MgPd5Hg2 in Cmmm, (221) surface, slab: large by DFT (r2SCAN) -> DFT-r2SCAN adsorption energy of atomic hydrogen -0.58 eV, DFT-r2SCAN adsorption energy of atomic oxygen 0.87 eV, r2SCAN-calculated ΔΔE_ads(H − O) -1.45 eV